Task: estimate the PET-OMat-S (machine-learned potential) result for Ru<sub>2</sub>WZr<sub>3</sub>Si<sub>3</sub> (Amm2, orthorhombic).
Answer: cell volume (Z = 2) 293.3 Å³ and volume per atom 16.30 Å³

Task: estimate the HSE06 hybrid DFT result for Sc3Au2Zn (P4/mmm).
Answer: cell volume (6 atoms) 115.8 Å³ and volume per atom 19.30 Å³

Task: estimate the HISS result for CsKTl2Pb2 (P4mm).
Answer: cell volume (6 atoms) 238.8 Å³

Q: What does DFT (PBEsol) give for InScZrC (P-6m2, hexagonal)?
A: The cell volume is 143.7 Å³ and the number of formula units Z is 2.

Task: estimate the DFT-LDA result for InGaCdO4 (R3m).
Answer: cell volume (hexagonal axes) 263.3 Å³ and number of formula units Z 3

Task: estimate the r²SCAN+rVV10 result for SiAsTe<sub>3</sub> (R-3, rhombohedral).
Answer: cell volume (hexagonal axes) 891.9 Å³ and number of atoms in the cell 30

Task: estimate the r2SCAN meta-GGA result for Cu<sub>5</sub>Mn (C2/m, monoclinic).
Answer: cell volume 143.8 Å³, number of formula units Z 2 and volume per atom 11.98 Å³

Q: What does MACE-MPA-0 (machine-learned potential) give for AgCrTe<sub>4</sub> (P2/m, monoclinic)?
A: The cell volume is 172.8 Å³ and the number of formula units Z is 1.

Q: What does r2SCAN meta-GGA give for V<sub>2</sub>NbTa<sub>2</sub> (Amm2, orthorhombic)?
A: The cell volume is 323.8 Å³ and the number of atoms in the cell is 20.

Task: estimate the DFT (PBEsol) result for AlInSTe (Pm, monoclinic).
Answer: cell volume (8 atoms) 203.8 Å³

Q: What does r2SCAN meta-GGA give for GeSiSe4 (P21/c)?
A: The cell volume is 1513 Å³, the number of atoms in the cell is 48 and the volume per atom is 31.52 Å³.

Q: What does r2SCAN meta-GGA give for Al<sub>2</sub>Y<sub>2</sub>La (Cmmm, orthorhombic)?
A: The cell volume (10 atoms) is 276.5 Å³ and the volume per atom is 27.65 Å³.

Q: What does DFT (PBEsol) give for WBaO<sub>4</sub> (I4<sub>1</sub>/amd, tetragonal)?
A: The cell volume is 453.8 Å³ and the number of atoms in the cell is 24.

Task: estimate the r²SCANh result for HfGeO<sub>4</sub> (I4<sub>1</sub>/a, tetragonal).
Answer: cell volume 246.2 Å³ and number of formula units Z 4

Task: estimate the r²SCAN+rVV10 result for ThTaN3 (Pnma).
Answer: cell volume 260.2 Å³ and number of formula units Z 4

Q: What does rVV10 give for pyrochlore Os<sub>2</sub>KO<sub>6</sub>?
A: The cell volume (Z = 8) is 1071 Å³.